## trigonal Pb3Zr2HfO9 [P3m1]
SevenNet-0+D3(BJ) (machine-learned potential) results
lowest optical phonon at the zone centre (negative if imaginary): -43.38 cm⁻¹

## monoclinic Ag2HgSnTe2S2 [C2], holes
r2SCAN + SOC results
remark: The undoped crystal's own electrons and holes change the coefficient by 10 μV/K or more up to 10¹⁸ per cm³ at 300 K, up to 10¹⁹ at 600 K and up to 10²⁰ at 900 K, and the second set's often at heavier doping and lower temperature too. Those values, of which some even have their sign reversed, hang on the gap, and on giving electrons and holes the same relaxation time. r2SCAN usually makes a gap too narrow. HSE06 gives these bands a gap of 0.58 eV
Seebeck coefficient at 300 K (doping 1e+18 per cm³): 373 μV/K
Seebeck coefficient at 300 K (doping 1e+19 per cm³): 255 μV/K
Seebeck coefficient at 300 K (doping 1e+20 per cm³): 148 μV/K
Seebeck coefficient at 300 K (doping 1e+21 per cm³): 70 μV/K